- LaAu2GaAl in I-4m2: r2SCAN bulk resistivity times mean free path along the axis where the product is largest 21.9 ×10⁻¹⁶ Ω m²
- rock-salt NaH(100)/tetragonal Sr₃SiO₅(101) interface: r²SCAN+rVV10 with HSE06 band edges valence band offset Ev(film) − Ev(substrate) 0.272 eV, conduction band offset Ec(film) − Ec(substrate) -0.444 eV
- β-Rb₂CO₃: r2SCAN b-axis hole effective mass 4.1 mₑ, hole effective mass along the c axis 5.4 mₑ
- Nb₃Sb₃O₁₃ in Cm, no. 8: r2SCAN effective mass of electrons at an angle of 12° to the crystallographic c axis 2.2 mₑ, electron effective mass at 12° from the normal to the bc plane 2.4 mₑ, electron effective mass along b 4.3 mₑ
- RbFeSe₂O₈ in P321, no. 150: r²SCAN + SOC magnetocrystalline anisotropy constant -0.060 MJ/m³, E_MCA -0.072 meV per magnetic atom, spin magnetization 0.30 T
- Ta₃YO₉ in P2₁/m, no. 11, O vacancy (V(O)), 2e site (0.1, 0.25, 0.98): r²SCAN with HSE06 band edges (remark: further charges may be stable; By its imaginary polar vibration the perfect crystal would distort at 0 K, and these numbers are for the undistorted form) ZPL position for hole capture by a center of charge +1 4.74 eV, reorganisation energy λ for hole capture by a centre of charge +1 0.71 eV, mean phonon energy ħω for hole capture at q = +1 86 meV, lower bound on the HR factor for hole capture at charge +1 8.3, classical hole capture barrier from the configuration coordinate diagram (initial charge +1) 5.69 eV, free-to-bound emission peak (radiative hole capture, initial q = +1) 4.03 eV
- RuLaGe₃ in I4mm, no. 107: r2SCAN interband contribution to ε2 at 0.5 eV 15, interband contribution to ε2 at 0.75 eV 21, interband contribution to ε2 at 1 eV 37, interband contribution to ε2 at 1.25 eV 23, interband contribution to ε2 at 1.5 eV 30, interband contribution to ε2 at 2 eV 23
- AlGa₆Ag in P1̄, no. 2: r2SCAN lightness in the CIE L*a*b* color space 92, CIE 1976 a* coordinate 0.00, color parameter b* 0.00, chroma C* 0.00
- CoZr₃Hf₃Sb₂ in P6̄2m, no. 189, neutral Sb vacancy (V(Sb)), supercell of 27 atoms: r2SCAN average DOS within approximately ±0.4 eV of the Fermi level 0.885 states/eV per atom
- TiCa₂O₄ in Pnma, no. 62: r2SCAN static relative permittivity 8.4
- Sn₂In₂O₇ in Fd3̄m, no. 227: r2SCAN Vzz at the In nucleus -8.44 ×10²¹ V/m², electric field gradient asymmetry η at the indium nucleus 0.00, magnitude of the In quadrupole coupling constant 157 MHz, frequency of the uppermost In NQR line 26.2 MHz, Vzz at the Sn nucleus 11.1 ×10²¹ V/m², electric field gradient asymmetry η at the tin nucleus 0.00
- zircon-type LuPO₄ in I4₁/amd, no. 141: r2SCAN Vzz at the O nucleus 9.13 ×10²¹ V/m², electric field gradient asymmetry η at the oxygen nucleus 0.19, magnitude of the O quadrupole coupling constant 5.65 MHz, frequency of the uppermost O NQR line 1.68 MHz
- Lu₂YbPo₄ in P2/m, no. 10: r²SCAN+rVV10 lutetium 4f occupation number per atom 14, Lu 4f-band center vs. EF (occupied states) -6.19 eV, polonium 6p occupation number per atom 4.5, Po 6p-band center vs. EF (occupied states) -3.05 eV
- Ca₂K₂PoO₆ in C2/m, no. 12: r2SCAN CBM effective mass 0.90 mₑ
- Cs₂Te in Pnma, no. 62, n-type carriers: r²SCAN + SOC S at carrier concentration 1e+18 cm⁻³ and T = 900 K -507 uV/K, S at carrier concentration 1e+19 cm⁻³ and T = 900 K -313 uV/K, S at carrier concentration 1e+20 cm⁻³ and T = 900 K -153 uV/K, S at carrier concentration 1e+21 cm⁻³ and T = 900 K -68 uV/K
- Ca2Ir3Zn in R-3m: r2SCAN mean Bader atomic volume of calcium 12.4 Å³, mean Bader atomic volume of iridium 22.7 Å³, mean Bader atomic volume of zinc 13.7 Å³
- SnO₂(100) (rutile structure) covered by Pd(111): r²SCAN+rVV10 with HSE06 band edges barrier height ΦBn 0.22 eV
- amorphous As29Ge10In9Se52: r²SCAN with HSE06's shift (remark: a learned potential made the glass; this method failed a lab check: Tauc gap, between like materials) computed Tauc-plot optical bandgap 1.400 eV
- sulvanite VCu₃S₄: rVV10 (remark: without LO-TO splitting) top zone-centre optical mode 421 cm⁻¹
- monoclinic TlGaSe2 in C2/c: r²SCAN+rVV10 selenium 4p occupation number per atom 4.5, mean energy of the filled selenium 4p states measured from the valence band edge -2.46 eV
- Zr₃Si₂/Si(001) interface, with Bi segregated at the interface: r2SCAN energy per unit interface area 1.11 J m-2
- BaSrGe in Pnma: r2SCAN (remark: may be too low, without LO-TO splitting) ω_max 156 cm⁻¹
- CuBSeS in Cc, no. 9, Be at the B position (Be(B)): r²SCAN with HSE06 band edges (0/-) level relative to the valence band maximum 0.07 eV, (0/-) level's depth below the conduction band minimum 2.31 eV
- P₂S₇ in P2₁/c, no. 14, P vacancy (V(P)), 4e site (0.34, 0.71, 0.82): r²SCAN+rVV10 with HSE06 band edges (remark: From another starting structure this defect rearranged the whole cell, so a lower form exists, its energies are upper limits, and its levels may be wrong) ZPL position for hole capture by a center of charge -1 1.53 eV, reorganisation energy λ for hole capture by a centre of charge -1 0.52 eV, mean phonon energy ħω for hole capture at q = -1 30 meV, classical hole capture barrier from the configuration coordinate diagram (initial charge -1) 0.50 eV, free-to-bound emission peak (radiative hole capture, initial q = -1) 1.01 eV, emission bandwidth at 300 K for hole capture by a center of charge -1 0.41 eV